DFT results

r²SCAN+rVV10 predicts that C$_{5}$H$_{6}$LiN$_{3}$O$_{3}$ in P2$_{1}$/c has an elastic constant (C46) of -0.4 GPa.